Calculated properties

We ran HSE on a Ga–Mg defect pair (Ga_Zr–Mg_Zr) in monoclinic ZrO2 (remark: the host may rearrange around Ga_Zr–Mg_Zr(0)) and found that its net spin moment (charge 0) is 1 μB.

When Lu on Hf's site next to N on O's site in monoclinic HfO2 (P21/c) is calculated with HSE, the net spin moment (charge -2) is 0 μB.